Calculated properties

crystal; symmetry; theory; result
V3Mn2Al2; R-3m; r2SCAN; "mean Bader charge (V) 0.31 e; mean Bader charge (Mn) -0.82 e; mean Bader charge (Al) 0.36 e"
Nb3PrO9; P2_1/c; r2SCAN; "mean Bader charge (Pr) 2.30 e; mean Bader charge (Nb) 2.88 e; mean Bader charge (O) -1.22 e"
ordered CaNi2Ge0.5Si0.5; P-3m1; r2SCAN; "mean Bader charge (Ca) 1.40 e; mean Bader charge (Ni) -0.56 e; mean Bader charge (Ge) -0.38 e; mean Bader charge (Si) -0.18 e"
NiCo; Pmmn; r2SCAN; "mean Bader charge (Co) 0.13 e; mean Bader charge (Ni) -0.13 e"
Re3K2C2N2Se5; P2_1/c; r2SCAN; "mean Bader charge (K) 0.88 e; mean Bader charge (Re) 0.80 e; mean Bader charge (C) 0.71 e; mean Bader charge (N) -1.48 e; mean Bader charge (Se) -0.53 e"
Ti3NbO8; P2/m; r2SCAN+U; "mean Bader charge (Ti) 2.38 e; mean Bader charge (Nb) 2.70 e; mean Bader charge (O) -1.23 e"
NiSrAs; P-6m2; r2SCAN; "mean Bader charge (Sr) 1.39 e; mean Bader charge (Ni) -0.32 e; mean Bader charge (As) -1.07 e"
BaCuSi3; I4mm; r2SCAN; "mean Bader charge (Ba) 1.22 e; mean Bader charge (Cu) -0.33 e; mean Bader charge (Si) -0.30 e"
Ca3IrN3; Cmcm; r2SCAN; "mean Bader charge (Ca) 1.43 e; mean Bader charge (Ir) 0.28 e; mean Bader charge (N) -1.53 e"
Sr2Pt4Ge3Bi; P-4m2; r2SCAN; "mean Bader charge (Sr) 1.45 e; mean Bader charge (Pt) -1.02 e; mean Bader charge (Ge) 0.29 e; mean Bader charge (Bi) 0.35 e"
Ga2MgBa6; Immm; r2SCAN; "mean Bader charge (Ba) 0.79 e; mean Bader charge (Mg) -1.48 e; mean Bader charge (Ga) -1.62 e"
ZrMn5Al7; Cm; r2SCAN; "mean Bader charge (Zr) 1.41 e; mean Bader charge (Mn) -0.92 e; mean Bader charge (Al) 0.46 e"
Pt5GeSb; P4/mmm; r2SCAN; "mean Bader charge (Pt) -0.37 e; mean Bader charge (Ge) 0.86 e; mean Bader charge (Sb) 1.01 e"
Ni2Hf2Mg3; Cmmm; r2SCAN; "mean Bader charge (Mg) 0.40 e; mean Bader charge (Hf) 1.24 e; mean Bader charge (Ni) -1.84 e"
NaKPo5; Cm; r2SCAN+rVV10; "mean Bader charge (K) 0.79 e; mean Bader charge (Na) 0.87 e; mean Bader charge (Po) -0.33 e"
Ag2CeBa2S5; C2/m; r2SCAN+rVV10; "mean Bader charge (Ag) 0.34 e; mean Bader charge (Ba) 1.48 e; mean Bader charge (Ce) 1.93 e; mean Bader charge (S) -1.11 e"